Computed values

When BiP6F3 (P-1) is calculated with r2SCAN+rVV10, the computed E$_{g}$ is 0.08 eV.

We ran r2SCAN+rVV10 on Hg$_{2}$O (C2/c, No. 15) and found that its computed E$_{g}$ is 0.71 eV.

We ran r2SCAN+rVV10 on NaGaOSe (P6$_{3}$/m, No. 176) and found that its computed E$_{g}$ is 3.10 eV.

We ran GW (G₀W₀@PBE) on InGaAlP$_{3}$ (P3m1, No. 156) (+2.4% uniaxial strain along [0001], other dimensions held) and found that its computed E$_{g}$ is 1.71 eV.